Calculated properties

WMoN$_{2}$ (space group P$\bar{3}$m1) by SevenNet-0 (machine-learned potential) -> cell volume 41.17 Å³, number of atoms in the cell 4, volume per atom 10.29 Å³
Na$_{3}$Pm$_{2}$BiSe$_{6}$ (space group C2/m) by r²SCAN+rVV10 -> cell volume V (Z = 2) 635.0 Å³
Al$_{5}$GaN$_{6}$ (space group C2/m) by DFT-PBEsol -> cell volume V (Z = 2) 203.3 Å³
Li5In2SbTe2Se2S4 (space group P2) by r²SCAN+rVV10 -> cell volume V 402.9 Å³, number of atoms in the cell 16
SnTe2 (space group Fd-3m) by DFT-r2SCAN -> cell volume 1617 Å³, number of atoms in the cell 48
Hg$_{2}$Ge$_{2}$Sb$_{3}$P (space group C2) by MACE-MPA-0 (machine-learned potential) -> volume of the unit cell (16 atoms) 478.8 Å³, volume per atom 29.93 Å³
C14 YOs2 (space group P63/mmc) by PET-OMAD-S (machine-learned potential) -> conventional cell volume 210.2 Å³, number of formula units Z 4, volume per atom 17.52 Å³
La$_{8}$PdGe$_{2}$ (space group C2/m) by DFT-r2SCAN -> unit cell volume (22 atoms) 680.0 Å³
TiMo$_{3}$ (space group Fm$\bar{3}$m) by vdW-DF3-opt2 -> unit cell volume (16 atoms) 247.3 Å³, volume per atom 15.46 Å³
Zn2TeS (space group R3m) by DFT-r2SCAN -> cell volume V (hexagonal axes, 12 atoms) 287.5 Å³
Mn (space group Fm$\bar{3}$m) by DFT (LDA) (remark: doubtful) -> volume of the conventional unit cell 40.36 Å³, number of atoms in the cell 4
PbI2 (space group Pnma) by r²SCAN+rVV10 -> unit cell volume 458.4 Å³, number of formula units Z 4, volume per atom 38.20 Å³
Zr$_{2}$NbCo$_{6}$Sn$_{3}$ (space group Immm) by PET-OMat-S (machine-learned potential) -> volume of the conventional unit cell (Z = 2) 366.6 Å³
WSe$_{3}$ (space group P6/mmm) by rev-vdW-DF2 -> cell volume V 391.5 Å³, number of formula units Z 3, volume per atom 32.63 Å³
Pt4Cu3AgAs8 (space group P-3m1) by MACE-MPA-0 (machine-learned potential) -> conventional cell volume (Z = 1) 291.6 Å³, volume per atom 18.22 Å³
CsCuHgSiS$_{4}$ (space group I2$_{1}$2$_{1}$2$_{1}$) by DFT-HSE06 -> cell volume (Z = 4) 1004 Å³
Hf$_{3}$S$_{5}$Se (space group R3) by PBE+D3(BJ) -> cell volume V (hexagonal axes, 27 atoms) 594.7 Å³
TaCBr (space group Pmmn) by r²SCAN+rVV10 -> volume of the unit cell (6 atoms) 120.4 Å³, volume per atom 20.06 Å³
GeS$_{2}$ (space group Ibam) by HSE06+D3 -> cell volume V 296.6 Å³, number of formula units Z 4
Rb$_{2}$SeCl$_{4}$Br$_{2}$ (space group I4/mmm) by PET-OMat-S+D3(BJ) (machine-learned potential) -> unit cell volume (18 atoms) 535.3 Å³, volume per atom 29.74 Å³
PbHg$_{3}$Se$_{2}$Te$_{2}$ (space group Cm) by MACE-MPA-0 (machine-learned potential) -> cell volume V (Z = 2) 587.1 Å³
W$_{6}$Mo$_{3}$Cr$_{3}$C$_{2}$N$_{10}$ (space group Cm) by DFT-r2SCAN (remark: doubtful: the cells may be in different spin or electronic states, so their differences needn't come from the stated change) -> conventional cell volume 461.1 Å³, number of atoms in the cell 48
Y$_{4}$PtGa$_{12}$ (space group Im$\bar{3}$m) by DFT-r2SCAN -> conventional cell volume 630.0 Å³, number of atoms in the cell 34
SrAg2Al3 (space group P6/mmm) by optB88-vdW -> volume of the conventional unit cell 124.6 Å³, number of formula units Z 1, volume per atom 20.76 Å³